Computed values

| crystal | symmetry | theory | result |
|---|---|---|---|
| BaCo3N2 | P-3m1 | DFT-PBEsol | cell volume (6 atoms) 95.94 Å³ |
| Ti2In2O | P-3m1 | r²SCAN+rVV10 | cell volume 81.65 Å³; number of formula units Z 1 |
| GaNbO4 (gallium orthoniobate) | C2/m | hybrid DFT (HSE06) | cell volume 297.1 Å³; number of formula units Z 4; volume per atom 12.38 Å³ |
| Sc2InO | R-3m | DFT (r2SCAN) | cell volume (hexagonal axes) 202.2 Å³; number of atoms in the cell 12 |